{"compound": "MoSi2-type Zr2Pd", "space_group": "I4/mmm, tetragonal", "method": "r²SCAN", "free-carrier plasma energy without interband screening [eV]": 4.57, "unscreened plasma energy (minimum over polarisation directions) [eV]": 4.31, "lowest bulk plasmon energy [eV]": 12.82, "plasmonic figure of merit −ε′/ε″ at 633 nm": 0.25, "total solar absorptance of an opaque surface [%]": 38, "fraction of daylight transmitted by a 10-nm-thick film [%]": 18}
{"compound": "ScRuPdSn", "space_group": "F-43m", "method": "r²SCAN", "free-carrier plasma energy without interband screening [eV]": 4.58, "lowest bulk plasmon energy [eV]": 14.15, "total solar absorptance of an opaque surface [%]": 49, "fraction of daylight transmitted by a 10-nm-thick film [%]": 31, "⟨ε_2^inter⟩ (800–2500 nm)": 21}
{"compound": "AgAuAl", "space_group": "I4mm, tetragonal", "method": "r²SCAN", "free-carrier plasma energy without interband screening [eV]": 7.55, "unscreened plasma energy (minimum over polarisation directions) [eV]": 6.11, "lowest bulk plasmon energy [eV]": 12.10, "plasmonic figure of merit −ε′/ε″ at 633 nm": 0.76, "total solar absorptance of an opaque surface [%]": 28, "fraction of daylight transmitted by a 10-nm-thick film [%]": 24}
{"compound": "Mg5Ga4Ge", "space_group": "P4/mmm, tetragonal", "method": "r²SCAN", "free-carrier plasma energy without interband screening [eV]": 9.19, "unscreened plasma energy (minimum over polarisation directions) [eV]": 7.60, "lowest bulk plasmon energy [eV]": 13.45, "plasmonic figure of merit −ε′/ε″ at 633 nm": 3.2, "total solar absorptance of an opaque surface [%]": 16, "fraction of daylight transmitted by a 10-nm-thick film [%]": 27}
{"compound": "Pd5BiAs", "space_group": "P4/mmm, tetragonal", "method": "r²SCAN", "free-carrier plasma energy without interband screening [eV]": 4.53, "unscreened plasma energy (minimum over polarisation directions) [eV]": 4.32, "lowest bulk plasmon energy [eV]": 19.46, "plasmonic figure of merit −ε′/ε″ at 633 nm": 0.17, "total solar absorptance of an opaque surface [%]": 41, "fraction of daylight transmitted by a 10-nm-thick film [%]": 23}
{"compound": "Fe2ZnAl3", "space_group": "P4/mmm, tetragonal", "method": "r²SCAN", "free-carrier plasma energy without interband screening [eV]": 3.53, "unscreened plasma energy (minimum over polarisation directions) [eV]": 1.80, "lowest bulk plasmon energy [eV]": 18.50, "total solar absorptance of an opaque surface [%]": 44, "fraction of daylight transmitted by a 10-nm-thick film [%]": 26, "hyperbolic window width [eV]": 0.00}
{"compound": "TiNiP", "space_group": "P21/m", "method": "r²SCAN", "free-carrier plasma energy without interband screening [eV]": 1.74, "unscreened plasma energy (minimum over polarisation directions) [eV]": 1.61, "lowest bulk plasmon energy [eV]": 20.87, "total solar absorptance of an opaque surface [%]": 48, "fraction of daylight transmitted by a 10-nm-thick film [%]": 21, "hyperbolic window width [eV]": 0.00}
{"compound": "NbMn2Al5", "space_group": "I4/mmm", "method": "r²SCAN", "free-carrier plasma energy without interband screening [eV]": 3.01, "unscreened plasma energy (minimum over polarisation directions) [eV]": 2.71, "lowest bulk plasmon energy [eV]": 17.68, "total solar absorptance of an opaque surface [%]": 45, "fraction of daylight transmitted by a 10-nm-thick film [%]": 21, "hyperbolic window width [eV]": 0.00}